DFT results

With r2SCAN meta-GGA, we obtain for a scandium-on-hafnium substitution adjacent to a magnesium-on-hafnium substitution in ferroelectric orthorhombic HfO₂ (remark: the host may rearrange around Mg_Hf(+1)) a pair binding energy for (Mg_Hf–Sc_Hf) (q = 0) from Mg_Hf (q = +1) + Sc_Hf (q = -1) (energy released on pairing) of 0.89 eV.

Calculations on Al₂B₂GaN₅ (Cm, no. 8) with DFT (PBEsol) yield a softest optical mode frequency at q = 0 (negative if unstable) of 173.8 cm-1, a mean clamped-ion dielectric constant of 5.139 and a direction-averaged n(0) of 2.267.

With r2SCAN meta-GGA, we obtain for GdN₅Si₃ (P2₁2₁2₁, no. 19) a V/N of 11 Å^3/atom.

With r2SCAN meta-GGA, we obtain for Fr₄O₅Rh (I4, no. 79) a number of 4d electrons per rhodium atom in filled states of 6.6, a band center ε_4d − E_VBM of occupied Rh states of -4.50 eV, a number of 2p electrons per oxygen atom in filled states of 5.0 and a band center ε_2p − E_VBM of occupied O states of -1.99 eV.